DFT results

zinc-blende GaP in F-43m, N on P's site next to O on P's site by hybrid DFT (HSE06) → pairing energy (positive if bound) for (N_P-O_P)• from N_P× + O_P• 0.18 eV, pairing energy (positive if bound) for (N_P-O_P)× from N_P× + O_P× 0.26 eV, pairing energy (positive if bound) for (N_P-O_P)′ from N_P× + O_P′ 0.35 eV
GaN, interstitial F atom next to an As-for-N substitution (Fᵢ–As_N) by hybrid DFT (HSE06) (remark: the host may rearrange around As_N–F_i(+1); As_N–F_i can rearrange into a lower defect; F_i can rearrange into a lower defect) → pairing energy (positive if bound) for (As_N-Fᵢ)• from As_N× + Fᵢ• 1.57 eV
monoclinic Ga₂O₃, O vacancy defect next to a Zn-for-Ga substitution (Vac_O–Zn_Ga) by hybrid DFT (HSE06) → pairing energy (positive if bound) for Fermi level at the host's own trapped hole's level 0.14 eV, pairing energy (positive if bound) for Fermi level in the middle of the gap 1.31 eV, pairing energy (positive if bound) for Fermi level at the conduction band minimum 0.51 eV, pairing energy (positive if bound) for neutral defects 2.10 eV
AlN, N vacancy defect next to a Zn-for-Al substitution (Vac_N–Zn_Al) by DFT (r2SCAN) → pairing energy (positive if bound) for (Zn_Al-Vac_N)•• from Zn_Al× + Vac_N•• 2.24 eV, pairing energy (positive if bound) for (Zn_Al-Vac_N)• from Zn_Al′ + Vac_N•• 2.07 eV, pairing energy (positive if bound) for (Zn_Al-Vac_N)× from Zn_Al′ + Vac_N• 1.53 eV, pairing energy (positive if bound) for (Zn_Al-Vac_N)′ from Zn_Al′ + Vac_N× 0.90 eV, pairing energy (positive if bound) for (Zn_Al-Vac_N)′′ from Zn_Al′ + Vac_N′ 0.28 eV
CaF2 in Fm-3m, O on F's site next to a vacancy of F by PBE0 → pairing energy (positive if bound) for (O_F-Vac_F)• from O_F× + Vac_F• 0.18 eV, pairing energy (positive if bound) for (O_F-Vac_F)× from O_F′ + Vac_F• 0.66 eV, pairing energy (positive if bound) for (O_F-Vac_F)′ from O_F′ + Vac_F× 0.06 eV, pairing energy (positive if bound) for (O_F-Vac_F)′′ from O_F′ + Vac_F′ -0.59 eV
monoclinic InGaZnO₄ in P2/m, monoclinic, interstitial H atom next to a Zn vacancy defect (Hᵢ–Vac_Zn), ordered alloy by PBE0 → pairing energy (positive if bound) for (Vac_Zn-Hᵢ)′ from Vac_Zn′′ + Hᵢ• 2.33 eV
bixbyite In₂O₃ in Ia-3, cubic, interstitial O next to a Sn-for-In substitution (Oᵢ–Sn_In) by hybrid DFT (HSE06) → pairing energy (positive if bound) for Fermi level in the middle of the gap 0.07 eV, pairing energy (positive if bound) for Fermi level at the conduction band minimum 0.88 eV, pairing energy (positive if bound) for neutral defects 0.18 eV
zinc-blende Si₀.₅Ge₀.₅, interstitial F atom next to a Si vacancy defect (Fᵢ–Vac_Si), ordered alloy by hybrid DFT (HSE06) (remark: v_Si–F_i(-1) can rearrange into a lower defect; F_i can rearrange into a lower defect) → pairing energy (positive if bound) for (Vac_Si-Fᵢ)′ from Vac_Si× + Fᵢ′ 1.46 eV